Calculated properties

We ran r2SCAN on La6Sn3N2 (I4/mmm, No. 139) and found that its sunlight absorbed by an opaque piece is 59 %, its daylight through a 10 nm film is 37 %, its width of hyperbolic range is 0.00 eV and its mean interband ε2 from 800 to 2500 nm is 16.
We ran r2SCAN on Ca2CuAuP2 (P-6m2, No. 187) and found that its sunlight absorbed by an opaque piece is 61 %, its daylight through a 10 nm film is 23 %, its width of hyperbolic range is 0.00 eV and its mean interband ε2 from 800 to 2500 nm is 3.2.
We ran r²SCAN+rVV10 on NiZrSnSe3 (Cmcm) and found that its sunlight absorbed by an opaque piece is 56 %, its daylight through a 10 nm film is 29 %, its width of hyperbolic range is 0.00 eV and its mean interband ε2 from 800 to 2500 nm is 5.7.
We ran r2SCAN on BaSrPdPt (Amm2, No. 38) and found that its sunlight absorbed by an opaque piece is 54 %, its daylight through a 10 nm film is 36 %, its width of hyperbolic range is 0.00 eV and its mean interband ε2 from 800 to 2500 nm is 24.
When Y2CuAuGe2 (P3m1, No. 156) is calculated with r2SCAN, the sunlight absorbed by an opaque piece is 46 %, the daylight through a 10 nm film is 16 %, the width of hyperbolic range is 0.00 eV and the mean interband ε2 from 800 to 2500 nm is 13.
When K2Sc2Sb2O (I4/mmm) is calculated with r²SCAN+rVV10, the sunlight absorbed by an opaque piece is 70 %, the daylight through a 10 nm film is 55 %, the width of hyperbolic range is 0.00 eV and the mean interband ε2 from 800 to 2500 nm is 4.1.
We ran r2SCAN on ordered ZrAsTe0.5S0.5 (Imm2, No. 44) and found that its sunlight absorbed by an opaque piece is 53 %, its daylight through a 10 nm film is 31 %, its width of hyperbolic range is 0.00 eV and its mean interband ε2 from 800 to 2500 nm is 21.
When Ag6(BO4)(SO4) (I41/amd) is calculated with r2SCAN, the sunlight absorbed by an opaque piece is 81 %, the daylight through a 10 nm film is 82 %, the width of hyperbolic range is 0.23 eV and the mean interband ε2 from 800 to 2500 nm is 3.2.
When ordered InSb0.75P0.25 (Pmm2, No. 25) is calculated with r²SCAN+rVV10, the sunlight absorbed by an opaque piece is 61 %, the daylight through a 10 nm film is 33 %, the width of hyperbolic range is 0.00 eV and the mean interband ε2 from 800 to 2500 nm is 2.6.
When NaGeTeO5 (C2/c, No. 15) is calculated with r2SCAN, the sunlight absorbed by an opaque piece is 78 %, the daylight through a 10 nm film is 97 %, the width of hyperbolic range is 1.13 eV and the mean interband ε2 from 800 to 2500 nm is 3.3.